First-principles data

Calculations on GdY3Ir6Ga2 (R3m) with SevenNet-l3i5 (machine-learned potential) yield a unit cell volume (hexagonal axes, 36 atoms) of 655.5 Å³.
With revPBE, we obtain for WReO6 (#123) a unit cell volume (Z = 1) of 110.7 Å³ and a volume per atom of 13.84 Å³.
With r²SCAN, we obtain for Zr4FeSe (#62) a cell volume (Z = 4) of 469.2 Å³.
Calculations on RuCd3Sn (#166) with r²SCAN+rVV10 yield a unit cell volume (hexagonal axes, Z = 3) of 353.1 Å³ and a volume per atom of 23.54 Å³.
Calculations on Ti2CrMo (P4/mmm) with GGA-PBEsol yield a cell volume V of 58.54 Å³ and a number of formula units Z of 1.
With MS0, we obtain for KBr (potassium bromide) (#63) a cell volume of 361.6 Å³ and a number of atoms in the cell of 8.
With r²SCAN, we obtain for AgZnGaTe3 (#8) a unit cell volume (12 atoms) of 360.2 Å³ and a volume per atom of 30.02 Å³.
Calculations on SrCu2O2 (I41/amd) with PBE0 yield a unit cell volume (20 atoms) of 295.8 Å³.